Task: estimate the PET-OMAD-S (machine-learned potential) result for HfTa3Si2 [Fmm2].
Answer: volume of the unit cell 391.9 Å³, number of atoms in the cell 24 and volume per atom 16.33 Å³

Task: estimate the DFT-LDA result for NaLiTa2O6 [R3].
Answer: volume of the unit cell (hexagonal axes) 328.1 Å³, number of formula units Z 3 and volume per atom 10.94 Å³

Task: estimate the r2SCAN meta-GGA result for Nb3Mo3C2N4 [P-3m1].
Answer: volume of the unit cell 128.4 Å³ and number of atoms in the cell 12

Q: What does r2SCAN meta-GGA give for ZrS [F-43m]?
A: The volume of the unit cell (Z = 4) is 187.7 Å³ and the volume per atom is 23.46 Å³.

Task: estimate the r2SCAN meta-GGA result for Mg2ZrCu9 [R-3m].
Answer: volume of the unit cell (hexagonal axes) 495.0 Å³, number of atoms in the cell 36 and volume per atom 13.75 Å³

Task: estimate the PET-OMAD-S (machine-learned potential) result for Cu2ZnSnSe4 [I-42m].
Answer: volume of the unit cell 362.0 Å³, number of atoms in the cell 16 and volume per atom 22.62 Å³

Task: estimate the r2SCAN meta-GGA result for CaLaCoCu [Amm2].
Answer: volume of the unit cell 181.2 Å³ and number of atoms in the cell 8

Q: What does PET-OMat-S (machine-learned potential) give for NbP [I4_1md]?
A: The volume of the unit cell (8 atoms) is 129.3 Å³.

Q: What does DFT (PBE) give for CeRh2Ga2 [P4/nmm]?
A: The volume of the unit cell (10 atoms) is 186.2 Å³.

Q: What does PET-OMAD-S+D3(BJ) (machine-learned potential) give for Te4AsP3S2 [Cm] (remark: doubtful: it relaxed to a cell whose proportions differ from the given one's by over 8%)?
A: The volume of the unit cell is 431.7 Å³ and the number of atoms in the cell is 20.

Q: What does r2SCAN meta-GGA give for Ag3AsSe4 [Pmn2_1]?
A: The volume of the unit cell is 405.0 Å³ and the number of atoms in the cell is 16.

Q: What does PET-MAD-S 1.6 (machine-learned potential) give for SiC3 [P-4m2]?
A: The volume of the unit cell is 31.82 Å³ and the number of formula units Z is 1.